Computed values

We ran DFT (r2SCAN) on Fe3GeSn in R-3m and found that its vibrational free energy F_vib at T = 50 K is 32 meV per atom, its vibrational free energy F_vib at T = 100 K is 29 meV per atom, its vibrational free energy F_vib at T = 200 K is 12 meV per atom, its vibrational free energy F_vib at T = 298 K is -16 meV per atom, its vibrational free energy F_vib at T = 600 K is -145 meV per atom and its vibrational free energy F_vib at T = 1000 K is -375 meV per atom.
When BiSeTe in C2/m is calculated with r2SCAN+rVV10, the vibrational free energy F_vib at T = 50 K is 16 meV per atom, the vibrational free energy F_vib at T = 100 K is 7 meV per atom, the vibrational free energy F_vib at T = 200 K is -25 meV per atom, the vibrational free energy F_vib at T = 298 K is -69 meV per atom, the vibrational free energy F_vib at T = 600 K is -248 meV per atom and the vibrational free energy F_vib at T = 1000 K is -546 meV per atom.
When AsAuCa in P63/mmc is calculated with DFT (r2SCAN), the vibrational free energy F_vib at T = 50 K is 21 meV per atom, the vibrational free energy F_vib at T = 100 K is 15 meV per atom, the vibrational free energy F_vib at T = 200 K is -12 meV per atom, the vibrational free energy F_vib at T = 298 K is -51 meV per atom, the vibrational free energy F_vib at T = 600 K is -213 meV per atom and the vibrational free energy F_vib at T = 1000 K is -488 meV per atom.
When BBrC3CsF9 in P213 is calculated with DFT (r2SCAN), the vibrational free energy F_vib at T = 50 K is 86 meV per atom, the vibrational free energy F_vib at T = 100 K is 82 meV per atom, the vibrational free energy F_vib at T = 200 K is 66 meV per atom, the vibrational free energy F_vib at T = 298 K is 43 meV per atom, the vibrational free energy F_vib at T = 600 K is -58 meV per atom and the vibrational free energy F_vib at T = 1000 K is -243 meV per atom.